| Compound | Space group | System | Method | Median MFP of heat-carrying phonons [nm] | v_median of heat-carrying phonons [km/s] | κ-weighted median phonon relaxation time [ps] |
|---|---|---|---|---|---|---|
| CuIn2PS2 | I-4m2 | at 300 K | DFT-r2SCAN | 170 | 2.4 | 83 |
| Cu2Mn3O8 | C2/m | calculated at 300 K | r²SCAN+U | 65 | 3.8 | 15 |
| MnAl2SeS3 | P1 | calculated at 600 K | DFT-r2SCAN | 52 | 2.9 | 17 |
| ZnInAlS4 | I-4 | calculated at 600 K | DFT-r2SCAN | 75 | 2.7 | 22 |
| MgB2C2 | Pnnm | calculated at 300 K | DFT-r2SCAN | 22 | 7.8 | 3.5 |
| beta-trilithium phosphate | - | calculated at 600 K | DFT-r2SCAN | 21 | 4.0 | 5.0 |
| zinc orthotitanate | Fd-3m | calculated at 600 K | DFT-r2SCAN | 27 | 3.5 | 5.2 |
| IrAl3 | P63/mmc | calculated at 300 K | DFT-r2SCAN | 13 | 2.7 | 5.1 |